{"formula": "tetragonal BeZnSe2", "sg": "I-42d", "case": "p-type carriers", "xc": "HSE06 + spin-orbit coupling", "(PF/τ)_max (300 K) [×10¹⁰ W/(m K² s)]": 7.1, "(PF/τ)_max (600 K) [×10¹⁰ W/(m K² s)]": 24, "(PF/τ)_max (900 K) [×10¹⁰ W/(m K² s)]": 50}
{"formula": "GaN (gallium(III) nitride)", "case": "indium–vacancy complex (In(Ga)–V(Ga))", "xc": "r2SCAN meta-GGA", "remark": "In_Ga–v_Ga(+1) can rearrange into a lower defect; In_Ga–v_Ga can rearrange into a lower defect", "E(+/0) - E_VBM [eV]": 0.02}
{"formula": "hexagonal ZnZr5Sb3(10-11) surface", "sg": "P63/mcm", "case": "top layer half a layer of Zn, then Zr", "xc": "r2SCAN meta-GGA", "γ_surf [J/m²]": 1.58}
{"formula": "ScCuSi", "sg": "P-62m", "case": "electrons", "xc": "r2SCAN + spin-orbit coupling", "remark": "The undoped crystal's own electrons and holes change the coefficient by 10 μV/K or more up to 10²¹ per cm³ at 300 K, up to 10²¹ at 600 K and up to 10²¹ at 900 K, and the second set's often at heavier doping and lower temperature too. Those values hang on the overlap, and on giving electrons and holes the same relaxation time. r2SCAN can close a real gap. HSE06 gives these bands no gap", "thermopower S with 1e+18 carriers/cm³ at 600 K [μV/K]": -10, "thermopower S with 1e+19 carriers/cm³ at 600 K [μV/K]": -10, "thermopower S with 1e+20 carriers/cm³ at 600 K [μV/K]": -10, "thermopower S with 1e+21 carriers/cm³ at 600 K [μV/K]": -8}
{"formula": "trigonal Pb5Sb2S8", "sg": "P-3m1", "xc": "r2SCAN+rVV10", "volume [A^3/atom]": 25.5}
{"formula": "tetragonal Pb2ZrTiO6 (110) [perovskite (100)] covered by cubic LaCd (110)", "xc": "r2SCAN+rVV10", "remark": "this method failed a lab check: work of separation", "W_sep [J/m²]": 1.98}
{"formula": "rhombohedral CrMn3La3SrO12", "sg": "R3", "case": "temperature: 300 K", "xc": "r2SCAN+U", "a-axis lattice thermal conductivity of a single 100 nm grain [W/(m K)]": 1.9, "lattice contribution to the thermal conductivity along b within one grain of size 100 nm [W/(m K)]": 1.9, "lattice contribution to the thermal conductivity along c within one grain of size 100 nm [W/(m K)]": 2.1}
{"formula": "hexagonal Ni3Zr3Ge2Si", "sg": "P-62m", "xc": "MACE-MPA-0 (machine-learned potential)", "bulk modulus B_0 [GPa]": 163}
{"formula": "pyrochlore yttrium ruthenate(110) surface", "case": "top layer half a layer of YRu, then 2 O", "xc": "r2SCAN meta-GGA", "atom-projected moment m of the Ru atoms closest to the surface [Bohr magnetons]": 1.70}
{"formula": "Hf4CoP", "sg": "P4/mcc", "xc": "r2SCAN meta-GGA", "one-dimensional rms displacement of Hf atoms at 0 K [Å]": 0.031, "one-dimensional rms displacement of Co atoms at 0 K [Å]": 0.042, "one-dimensional rms displacement of P atoms at 0 K [Å]": 0.049}
{"formula": "BaSi6N8", "sg": "Imm2", "case": "holes", "xc": "HSE06 + spin-orbit coupling", "(PF/τ)_max (300 K) [×10¹⁰ W/(m K² s)]": 19, "(PF/τ)_max (600 K) [×10¹⁰ W/(m K² s)]": 34, "(PF/τ)_max (900 K) [×10¹⁰ W/(m K² s)]": 39}
{"formula": "tetragonal Zn2Ni9Zr", "sg": "P4/mmm", "xc": "r2SCAN meta-GGA", "m(Zr) [Bohr magnetons]": -0.07}